- Ti3NiAl3Si2 in P-62m: DFT (r2SCAN) average imaginary part of the interband relative permittivity (800–2500 nm) 35
- AuBa in P6_3/mmc, hexagonal: hybrid DFT (HSE06) C13 17.79 GPa, C33 73.57 GPa, C44 13.05 GPa, ν_VRH 0.310, polycrystalline longitudinal elastic wave velocity vl 2.569 km/s, polycrystalline shear wave velocity 1.347 km/s
- B2O5Zn2 in P-1, triclinic: DFT (r2SCAN) average volume per atom 9.6 Å^3/atom
- Ag5BiTe6 in C2/m, monoclinic, (010) facet, 18.6 Å film: hybrid DFT (HSE06) work function Φ 5.00 eV
- silicon channel with an a-Zn0.6La0.4O1.2 dielectric: DFT (r2SCAN) (remark: a learned potential made the glass; this method failed its lab check) gate insulator density ρ_ins 5.802 g cm⁻³, optical permittivity of the dielectric 4.058
- MoFeP in Pnma: DFT (r2SCAN) formation enthalpy -0.46 eV atom⁻¹
- AuNaS3U in Cmcm, orthorhombic: DFT (r2SCAN) U spin moment magnitude (with SOC) 1.78 μ_B
- wurtzite HgS: DFT-PBEsol maximum zone-centre phonon frequency ω_max of the modelled cell 283.9 cm⁻¹
- N3Sr2W in P-1, triclinic, at 600 K: DFT (r2SCAN) lattice contribution to the thermal conductivity along a within one grain of size 100 nm 1.3 W/(m·K), intragranular κ_lat along the b axis (grain size 100 nm) 1.5 W/(m·K), lattice thermal conductivity κL of an individual 100 nm crystallite along the c axis 1.6 W/(m·K)
- Sc2WC2 in C2/m: DFT-PBEsol average volume per atom 13.4 Å^3/atom
- CaClO2Tl in P2_1/m, monoclinic: r2SCAN shifted to the HSE06 gap long-wavelength limit of the optical refractive index n∞ 1.86, electronic dielectric constant 3.47, index of refraction n for 589 nm light 1.92, birefringence in the long-wavelength limit 0.199, double refraction for 589 nm light 0.221, V-number 19
- Al5Au5La2 in Pmmm, orthorhombic: DFT (r2SCAN) average volume per atom 19.8 Å^3/atom
- B2HfNb2Ru5 in Cmmm, orthorhombic: DFT (r2SCAN) ρλ along the worst axis 55.0 ×10⁻¹⁶ Ω m²
- Ag2Cs2HfSe4 in C222, orthorhombic: DFT-PBEsol electron effective mass 0.30 m0
- CaGa2Mg3 in C2/m, monoclinic: DFT (r2SCAN) unscreened Drude plasma energy 3.94 eV, minimum unscreened ħω_p over polarizations 3.25 eV, lowest plasmon energy ħω_pl 12.09 eV, −ε1/ε2 at 633 nm 0.27, solar-weighted absorptance of an optically thick sample 37 %, T_vis of a 10 nm film 20 %
- Br4Ca4Si in C2/m, monoclinic: r2SCAN+rVV10 shifted to the HSE06 gap long-wavelength limit of the optical refractive index n∞ 2.35, electronic dielectric constant 5.53, index of refraction n for 589 nm light 2.80, birefringence in the long-wavelength limit 0.204, double refraction for 589 nm light 0.189, direct absorption edge (α = 1 μm⁻¹) 1.08 eV
- Fe4HfP2 in P4_2/mnm, tetragonal: DFT (r2SCAN) ρλ along the worst axis 18.9 ×10⁻¹⁶ Ω m², current spin polarization 25 %
- Pt2Mo-type Ni2V: DFT (r2SCAN) (remark: without LO-TO splitting) highest Γ-point phonon frequency 280 cm⁻¹
- Ag2Nb in P6/mmm, hexagonal, +1.12% shear strain between [0001] and [1-100]: hybrid DFT (HSE06) theoretical electronic band gap 0.00 eV
- BeCl3Cs in C2/m, monoclinic, at 300 K: r2SCAN+rVV10 κL along a 0.58 W/(m·K), LTC along the b-axis 0.72 W/(m·K), κL,c 0.49 W/(m·K)
- Li8O9Ta2 in P-1, triclinic, Li self-interstitial (Li_i): r2SCAN with HSE06 band edges (remark: further charges may be stable) (0/+) level relative to the valence band maximum 4.82 eV, donor ionization energy (0/+) 0.74 eV
- α-quartz SiO2 in P3221, vacancy of O next to a vacancy of O: PBE0 acceptor ionization energy (−/0) 7.73 eV
- GeO3Ti2 in C2, monoclinic: r2SCAN+U average volume per atom 13.5 Å^3/atom
- Ag2GeTeO6 in R3, on the lattice of Ag2SiTeO6: MACE-MPA-0 (machine-learned potential) (remark: without LO-TO splitting) highest Γ-point phonon frequency 652 cm⁻¹
- Cd2Cl2HgO2 in C2/m, monoclinic: hybrid DFT (HSE06) theoretical electronic band gap 2.82 eV
- AgPd2Si4 in R-3m, rhombohedral: DFT (r2SCAN) ρ_calc 6.18 g cm⁻³
- Cs4Mo5O22P2 in C222_1, orthorhombic: DFT (r2SCAN) distance to the convex hull 0.0 meV/atom, cohesive energy 5.33 eV atom⁻¹, ρ_calc 3.82 g cm⁻³
- HfPPt5 in P4/mmm, tetragonal: DFT (r2SCAN) mean Bader charge on hafnium atoms 2.04 e, mean Bader charge on platinum atoms -0.46 e, mean Bader charge on phosphorus atoms 0.24 e
- Mn2AlB2 in P4/mbm: DFT (r2SCAN) imaginary dielectric function ε2 (interband only) at 3 eV 13, imaginary dielectric function ε2 (interband only) at 5 eV 13
- InIrMgPt in F-43m, cubic: DFT (r2SCAN) mean Bader charge on magnesium atoms 1.64 e, mean Bader charge on iridium atoms -1.27 e, mean Bader charge on platinum atoms -1.21 e, mean Bader charge on indium atoms 0.84 e
- cubic cesium bromide (110) covered by orthorhombic Y3TaO7(100): r2SCAN+rVV10 with HSE06 band edges valence band discontinuity ΔEv (positive if higher in Y3TaO7) 0.0960 eV, conduction band discontinuity ΔEc (positive if higher in Y3TaO7) -0.405 eV
- TaNbC2 in Pm: SCAN N(E) within ~0.4 eV of EF 0.326 states/eV per atom